r²SCAN with HSE06's shift predicts that amorphous Ga17Ge27Sb25Te31 (remark: a learned potential made the glass) has a RI at 1550 nm of 4.755. r²SCAN with HSE06's shift predicts that amorphous Ge34S66 (remark: a learned potential made the glass) has a RI at 1550 nm of 2.140.